Calculated properties

crystal	symmetry	method	result
colquiriite-type LiCaNiF6	-	PBE+U	unit-cell volume 224.6 Å³; number of formula units Z 2; volume per atom 12.48 Å³
PtMoSe2Te2	Pm	rev-vdW-DF2	unit-cell volume (6 atoms) 141.4 Å³; volume per atom 23.56 Å³
WCo	R-3m	r2SCAN	unit-cell volume (hexagonal axes) 1005 Å³; number of formula units Z 39
BaIn6AlGa	P4mm	r2SCAN	unit-cell volume (Z = 1) 238.1 Å³
GaB5N4P2	P-6m2	r²SCAN+rVV10	unit-cell volume (Z = 1) 149.2 Å³
C13H10N4O5	C2	rVV10	unit-cell volume (Z = 2) 614.7 Å³
Ba2PbZr3O9	C2	r2SCAN	unit-cell volume 445.0 Å³; number of formula units Z 2; volume per atom 14.83 Å³
calcium silicon nitride	Pbca	AM05	unit-cell volume (Z = 16) 769.3 Å³
α-cristobalite silica	P41212	PBE	unit-cell volume (12 atoms) 183.6 Å³; volume per atom 15.30 Å³
TaWO5	Pmma	PBE	unit-cell volume (Z = 2) 177.9 Å³
CaY2S4	Imma	r2SCAN	unit-cell volume 708.4 Å³; number of formula units Z 4
Sr3PtAl3Ge2	P-62m	r2SCAN	unit-cell volume (Z = 1) 205.7 Å³; volume per atom 22.85 Å³
Ge4Sn2S3Te3	P3m1	PBEsol	unit-cell volume 287.9 Å³; number of atoms in the cell 12; volume per atom 23.99 Å³
Li5AsO	F-43m	MACE-MPA-0 (machine-learned potential)	unit-cell volume 447.2 Å³; number of atoms in the cell 28; volume per atom 15.97 Å³
CuAgV2O6	R3	r2SCAN	unit-cell volume (hexagonal axes, 30 atoms) 324.7 Å³; volume per atom 10.82 Å³
Cs8Zn8Mo12O47(O2)	P1	r2SCAN	unit-cell volume (Z = 1) 1286 Å³
NaAuS2	C2/m	optPBE-vdW	unit-cell volume 186.4 Å³; number of atoms in the cell 8
SrAu2O4	I41/a	r²SCAN+rVV10	unit-cell volume (28 atoms) 386.7 Å³
RbCrV2O7	P2/c	PBE+U	unit-cell volume 293.7 Å³; number of atoms in the cell 22
V2CrS4Se2	P3m1	rev-vdW-DF2	unit-cell volume 162.7 Å³; number of formula units Z 1
Mg4Ni2U2O11	I4/mmm	r²SCAN+U	unit-cell volume (Z = 2) 473.9 Å³; volume per atom 12.47 Å³
BaAu2SnSb	I-4m2	r2SCAN	unit-cell volume (10 atoms) 268.8 Å³
Zn2AlPN4	I-4	PET-OMAD-S (machine-learned potential)	unit-cell volume (16 atoms) 165.9 Å³; volume per atom 10.37 Å³
PtAu2Al	I4/mcm	HSE06	unit-cell volume (Z = 4) 256.1 Å³
Mn2FeVO6	P-1	PBE+U	unit-cell volume (Z = 2) 209.2 Å³
YScInN3	P3m1	TPSS	unit-cell volume 77.93 Å³; number of atoms in the cell 6
SnSiO4	Cmmm	r2SCAN	unit-cell volume 118.2 Å³; number of formula units Z 2
Pb2SnTi3O9	P4/mmm	MACE-MPA-0 (machine-learned potential)	unit-cell volume (15 atoms) 187.2 Å³
Y2ScN2	Cm	PBEsol	unit-cell volume 331.5 Å³; number of formula units Z 4; volume per atom 16.57 Å³
B20 RuGe	P213	PET-OMat-S (machine-learned potential)	unit-cell volume 117.0 Å³; number of atoms in the cell 8; volume per atom 14.62 Å³
Mg2Ga2N	P-3m1	r²SCAN+rVV10	unit-cell volume (5 atoms) 78.20 Å³
TaNbRu3	Cmcm	r2SCAN	unit-cell volume (20 atoms) 313.2 Å³